First-principles data

## rhombohedral Ti2NiCoO6 (R3, no. 146)
r²SCAN results
remark: other calculations of this phase find no net moment
total magnetic moment per formula unit: 3.08 μB

## orthorhombic Ti2LaLiO6 (Cmmm, no. 65)
r²SCAN results
total magnetic moment per formula unit: 0.00 μB

## HfAl3Si (Immm)
r²SCAN results
total magnetic moment per formula unit: 0.00 μB

## tetragonal W2Ta3 (I4/mmm, no. 139)
r²SCAN+rVV10 results
total magnetic moment per formula unit: 0.00 μB

## cubic PtAc (Fm-3m, no. 225)
GGA-PBE results
total magnetic moment per formula unit: 0.00 μB

## trigonal Os2HfP2 (P-3m1, no. 164)
r²SCAN results
total magnetic moment per formula unit: 0.00 μB

## rhombohedral WCu2MgO6 (R3, no. 146)
r²SCAN results
remark: another spin order may be lower
total magnetic moment per formula unit: 2.0 μB

## cubic Mn4HfSc (F-43m, no. 216)
rev-vdW-DF2 results
remark: other calculations of this phase find no net moment
total magnetic moment per formula unit: 1.85 μB

## KMnO2 (Pmn21)
r²SCAN+rVV10 results
total magnetic moment per formula unit: 0.00 μB

## rutile VO2 (P42/mnm, no. 136)
r²SCAN results
total magnetic moment per formula unit: 1.00 μB

## monoclinic Sr2O4 (C2/m, no. 12)
r²SCAN results
total magnetic moment per formula unit: 0.00 μB

## tetragonal N4H16NbW4O15 (P-4, no. 81)
r²SCAN results
total magnetic moment per formula unit: 0.00 μB

## A15 V3Sn (Pm-3n)
r²SCAN0 results
remark: in its own antiferromagnetic order
total magnetic moment per formula unit: 0.00 μB

## monoclinic CrVCl4I2 (C2/m, no. 12)
DFT-LDA results
remark: not the ground state
total magnetic moment per formula unit: 4.00 μB

## monoclinic Cr2RbF6 (C2, no. 5)
r²SCAN+U results
total magnetic moment per formula unit: 0.00 μB

## tetragonal AgGdSe2 (I41md, no. 109)
HSE12 results
remark: other calculations of this phase find no net moment
total magnetic moment per formula unit: 7.0 μB